Mg₆AlS₈ [Fm3̄m]; DFT (r2SCAN); energy above the ground-state hull: 86 meV per atom; cohesive energy (E_coh): 3.97 eV atom⁻¹; density of states at the Fermi energy: 0.54 per eV per atom; bare electronic specific heat coefficient γ: 18.9 mJ/(mol K²); density: 2.59 g/cc
Y₂Sc₅Ni₃ [Cmc2₁]; DFT (r2SCAN); energy above the ground-state hull: 53 meV per atom; cohesive energy (E_coh): 4.48 eV atom⁻¹; density of states at the Fermi energy: 0.96 per eV per atom; bare electronic specific heat coefficient γ: 22.7 mJ/(mol K²); density: 4.49 g/cc